Computed values

## B2 MnNi (Pm-3m)
r2SCAN, from the Fermi surface results
mean plasma frequency: 6.34 eV

## monoclinic Ca2TiNbO6 (P21/c, #14)
r2SCAN+rVV10, from the Fermi surface results
mean plasma frequency: 3.21 eV

## cubic PdAuAl2 (Fm-3m, #225)
r2SCAN, from the Fermi surface results
mean plasma frequency: 7.75 eV

## hexagonal close-packed Ru
r2SCAN, from the Fermi surface results
mean plasma frequency: 8.99 eV

## hexagonal Hf4CdC3 (P63/mmc, #194)
r2SCAN, from the Fermi surface results
mean plasma frequency: 3.53 eV

## orthorhombic Bi2In3S7 (Cmc21, #36)
r2SCAN+rVV10, from the Fermi surface results
mean plasma frequency: 1.57 eV

## cubic Ir2Si (Fm-3m, #225)
r2SCAN, from the Fermi surface results
mean plasma frequency: 9.12 eV